Simulation summary

According to r2SCAN meta-GGA, LaCuGeF (space group P4/nmm, No. 129) has a resistivity times mean free path along worst axis of 796 ×10⁻¹⁶ Ω m².
At the r2SCAN meta-GGA level, Rh5CuIn4 (space group P4/mmm) shows a resistivity times mean free path along worst axis of 32.3 ×10⁻¹⁶ Ω m².
At the r2SCAN meta-GGA level, Y5Au2Bi (space group I4/mcm, No. 140) shows a resistivity times mean free path along worst axis of 32.0 ×10⁻¹⁶ Ω m².
At the r2SCAN meta-GGA level, LaAg2Sn (space group P63/mmc) shows a resistivity times mean free path along worst axis of 18.6 ×10⁻¹⁶ Ω m².
At the r2SCAN meta-GGA level, Ag5Sn2 (space group C2/c, No. 15) shows a resistivity times mean free path along worst axis of 18.8 ×10⁻¹⁶ Ω m².
According to r2SCAN meta-GGA, Rh6SiB3 (space group P21/m) has a resistivity times mean free path along worst axis of 32.4 ×10⁻¹⁶ Ω m².
At the r2SCAN meta-GGA level, ordered Ta0.5Nb0.5Si2 (space group C2/m, No. 12) shows a resistivity times mean free path along worst axis of 16.4 ×10⁻¹⁶ Ω m².
According to r2SCAN meta-GGA, TiAgIn2 (space group P4/mmm, No. 123) has a resistivity times mean free path along worst axis of 21.9 ×10⁻¹⁶ Ω m².
According to r2SCAN meta-GGA, Ag6AuZn5 (space group Immm) has a resistivity times mean free path along worst axis of 11.1 ×10⁻¹⁶ Ω m².
At the r2SCAN meta-GGA level, BaRhBN (space group P4/nmm, No. 129) shows a resistivity times mean free path along worst axis of 404 ×10⁻¹⁶ Ω m².
According to r2SCAN meta-GGA, RhPt6Cu (space group P4/mmm) has a resistivity times mean free path along worst axis of 8.97 ×10⁻¹⁶ Ω m² and a spin polarisation of current of 16 %.
According to r2SCAN meta-GGA, Li3Pd3Al2 (space group R3m) has a resistivity times mean free path along worst axis of 12.0 ×10⁻¹⁶ Ω m².
According to r2SCAN+rVV10, ThPu2Se3 (space group C2/m) has a resistivity times mean free path along worst axis of 83.5 ×10⁻¹⁶ Ω m².
At the r2SCAN meta-GGA level, NiRu2Al3 (space group P4/mmm, No. 123) shows a resistivity times mean free path along worst axis of 17.3 ×10⁻¹⁶ Ω m².
According to r2SCAN meta-GGA, SrPd3Zn2 (space group P6/mmm) has a resistivity times mean free path along worst axis of 27.3 ×10⁻¹⁶ Ω m².
At the r2SCAN meta-GGA level, D019 MoRh3 (space group P63/mmc, No. 194) shows a resistivity times mean free path along worst axis of 9.75 ×10⁻¹⁶ Ω m².
According to r2SCAN meta-GGA, Hf2NbSn (space group P4/mmm, No. 123) has a resistivity times mean free path along worst axis of 15.5 ×10⁻¹⁶ Ω m².
According to r2SCAN meta-GGA, Ra2SrPaO6 (space group C2/m, No. 12) has a resistivity times mean free path along worst axis of 85.0 ×10⁻¹⁶ Ω m² and a spin polarisation of current of -100 %.
According to r2SCAN meta-GGA, VPdPt14 (space group P4/mmm, No. 123) has a resistivity times mean free path along worst axis of 7.90 ×10⁻¹⁶ Ω m² and a spin polarisation of current of -12 %.
At the r2SCAN meta-GGA level, Y3Fe7Co2 (space group R-3m, No. 166) shows a resistivity times mean free path along worst axis of 34.7 ×10⁻¹⁶ Ω m² and a spin polarisation of current of 31 %.
According to r2SCAN meta-GGA, Y3GeC (space group Cmcm, No. 63) has a resistivity times mean free path along worst axis of 108 ×10⁻¹⁶ Ω m² and a spin polarisation of current of 41 %.
At the r2SCAN meta-GGA level, Hf4InC2Se (space group P-6m2, No. 187) shows a resistivity times mean free path along worst axis of 77.4 ×10⁻¹⁶ Ω m².
At the r2SCAN meta-GGA level, MgNbB4 (space group P6/mmm, No. 191) shows a resistivity times mean free path along worst axis of 14.1 ×10⁻¹⁶ Ω m².
At the r2SCAN meta-GGA level, Fe6Ge2B (space group P-62m) shows a resistivity times mean free path along worst axis of 20.0 ×10⁻¹⁶ Ω m² and a spin polarisation of current of 61 %.